{"compound": "cadmium monoxide", "space_group": "Fm-3m, no. 225", "method": "PBE", "volume of the conventional unit cell (8 atoms) [Å³]": 109.4}
{"compound": "HoRbCl4", "space_group": "P2/c, no. 13", "method": "r2SCAN", "volume of the conventional unit cell (Z = 2) [Å³]": 414.1}
{"compound": "Cu2NiSnO4", "space_group": "P2/m", "method": "revPBE0", "unit-cell volume [Å³]": 99.50, "number of formula units Z": 1, "volume per atom [Å³]": 12.44}
{"compound": "cobalt distannide", "space_group": "I4/mcm, no. 140", "method": "PBEsol", "conventional cell volume [Å³]": 212.8, "number of atoms in the cell": 12, "volume per atom [Å³]": 17.74}
{"compound": "RePbF6", "space_group": "R-3, no. 148", "method": "r2SCAN", "remark": "doubtful: it relaxed to a cell whose proportions differ from the given one's by over 8%", "unit-cell volume (hexagonal axes, Z = 3) [Å³]": 398.8, "volume per atom [Å³]": 16.62}
{"compound": "MoTiAs2", "space_group": "P21/m, no. 11", "method": "r2SCAN", "volume of the unit cell [Å³]": 134.1, "number of atoms in the cell": 8, "volume per atom [Å³]": 16.76}
{"compound": "ScTiCo2", "space_group": "P4/mmm", "method": "r2SCAN", "unit-cell volume (4 atoms) [Å³]": 57.36}
{"compound": "ZnHgTe2", "space_group": "R3m, no. 160", "method": "PBEsol", "conventional cell volume (hexagonal axes) [Å³]": 749.5, "number of formula units Z": 6}
{"compound": "cubic perovskite TaSrO3", "method": "PBEsol", "conventional cell volume (5 atoms) [Å³]": 64.99, "volume per atom [Å³]": 13.00}
{"compound": "Zn3SeTe2", "space_group": "C222", "method": "PET-OMAD-S (machine-learned potential)", "unit cell volume (Z = 2) [Å³]": 281.7}
{"compound": "AlHg2Pd2", "space_group": "I4/mmm, no. 139", "method": "r2SCAN", "unit-cell volume [Å³]": 173.6, "number of formula units Z": 2}
{"compound": "Sc2CaSrO5", "space_group": "Cmcm, no. 63", "method": "r2SCAN", "volume of the conventional unit cell [Å³]": 466.2, "number of formula units Z": 4}